Simulation summary

Formula, Symmetry, Method, Total magnetization from a noncollinear calculation [μB per formula unit]
CuFeO₅Sc₂, P6̄m2, "r2SCAN+U+rVV10, by a search for non-collinear orders", 0.00